We ran PET-OMat-S (machine-learned potential) on PbSn4S2Se3 in No. 44 (pressurized to 2 GPa) and found that its lowest zone-center optical phonon frequency (negative if imaginary) is -63.65 cm-1.